Calculated properties

formula	space group	theory	remark	result	measured
BaIn2Sb4	Pnma	r²SCAN+rVV10	-	lattice thermal conductivity along a at 300 K by the Boltzmann equation in r2SCAN 0.86 W/(m K); lattice thermal conductivity along b at 300 K by the Boltzmann equation in r2SCAN 1.60 W/(m K); lattice thermal conductivity along c at 300 K by the Boltzmann equation in r2SCAN 0.62 W/(m K); free path beyond which half of the heat is carried at 300 K by the Boltzmann equation in r2SCAN 24.9 nm; mean lattice thermal conductivity with one isotope of each element at 300 K by the Boltzmann equation in r2SCAN 1.03 W/(m K); share of the heat-carrying phonons' scattering that is by four-phonon collisions at 300 K by the Boltzmann equation in r2SCAN 8.9 %	thermal conductivity 1.7 W/(m K) (polycrystal, 298 K, ingot sample, total, approximate), thermal conductivity 1.7 W/(m K) (298 K, total, ingot sample, p-type)
chalcopyrite zinc silicon diarsenide	-	r2SCAN	-	lattice thermal conductivity along a at 300 K by the Boltzmann equation in r2SCAN 22.65 W/(m K); lattice thermal conductivity along b at 300 K by the Boltzmann equation in r2SCAN 22.65 W/(m K); lattice thermal conductivity along c at 300 K by the Boltzmann equation in r2SCAN 20.78 W/(m K); free path beyond which half of the heat is carried at 300 K by the Boltzmann equation in r2SCAN 255.2 nm; mean lattice thermal conductivity with one isotope of each element at 300 K by the Boltzmann equation in r2SCAN 22.90 W/(m K); share of the heat-carrying phonons' scattering that is by four-phonon collisions at 300 K by the Boltzmann equation in r2SCAN 9.6 %	thermal conductivity 0.14 W/(cm K), or 14 W/(m K) (300 K)
Cr4SiSe8	F-43m	r2SCAN	without scattering by spins	lattice thermal conductivity along a at 300 K by the Boltzmann equation in r2SCAN 7.69 W/(m K); lattice thermal conductivity along b at 300 K by the Boltzmann equation in r2SCAN 7.69 W/(m K); lattice thermal conductivity along c at 300 K by the Boltzmann equation in r2SCAN 7.69 W/(m K); mean lattice thermal conductivity with one isotope of each element at 300 K by the Boltzmann equation in r2SCAN 7.83 W/(m K); lattice thermal conductivity in its best direction at 300 K by the Boltzmann equation in r2SCAN 7.69 W/(m K)	-
Ca3BN3	P4/mmm	r2SCAN	-	lattice thermal conductivity along a at 300 K by the Boltzmann equation in r2SCAN 13.20 W/(m K); lattice thermal conductivity along b at 300 K by the Boltzmann equation in r2SCAN 13.20 W/(m K); lattice thermal conductivity along c at 300 K by the Boltzmann equation in r2SCAN 4.99 W/(m K); free path beyond which half of the heat is carried at 300 K by the Boltzmann equation in r2SCAN 18.9 nm; mean lattice thermal conductivity with one isotope of each element at 300 K by the Boltzmann equation in r2SCAN 10.71 W/(m K); share of the heat-carrying phonons' scattering that is by four-phonon collisions at 300 K by the Boltzmann equation in r2SCAN 16.8 %	-
Cu2BeSnTe4	I-4	r²SCAN+rVV10	-	lattice thermal conductivity along a at 300 K by the Boltzmann equation in r2SCAN 9.84 W/(m K); lattice thermal conductivity along b at 300 K by the Boltzmann equation in r2SCAN 9.84 W/(m K); lattice thermal conductivity along c at 300 K by the Boltzmann equation in r2SCAN 8.39 W/(m K); free path beyond which half of the heat is carried at 300 K by the Boltzmann equation in r2SCAN 131.3 nm; mean lattice thermal conductivity with one isotope of each element at 300 K by the Boltzmann equation in r2SCAN 9.61 W/(m K); share of the heat-carrying phonons' scattering that is by four-phonon collisions at 300 K by the Boltzmann equation in r2SCAN 13.8 %	-
Rb3LaSb2O6	P-3m1	r²SCAN+rVV10	-	lattice thermal conductivity along a at 300 K by the Boltzmann equation in r2SCAN 1.95 W/(m K); lattice thermal conductivity along b at 300 K by the Boltzmann equation in r2SCAN 1.95 W/(m K); lattice thermal conductivity along c at 300 K by the Boltzmann equation in r2SCAN 1.13 W/(m K); free path beyond which half of the heat is carried at 300 K by the Boltzmann equation in r2SCAN 18.0 nm; mean lattice thermal conductivity with one isotope of each element at 300 K by the Boltzmann equation in r2SCAN 1.68 W/(m K); share of the heat-carrying phonons' scattering that is by four-phonon collisions at 300 K by the Boltzmann equation in r2SCAN 15.9 %	-
ZnGeTeO6	P312	r2SCAN	-	lattice thermal conductivity along a at 300 K by the Boltzmann equation in r2SCAN 8.93 W/(m K); lattice thermal conductivity along b at 300 K by the Boltzmann equation in r2SCAN 8.93 W/(m K); lattice thermal conductivity along c at 300 K by the Boltzmann equation in r2SCAN 5.52 W/(m K); free path beyond which half of the heat is carried at 300 K by the Boltzmann equation in r2SCAN 27.5 nm; mean lattice thermal conductivity with one isotope of each element at 300 K by the Boltzmann equation in r2SCAN 7.93 W/(m K); share of the heat-carrying phonons' scattering that is by four-phonon collisions at 300 K by the Boltzmann equation in r2SCAN 12.8 %	-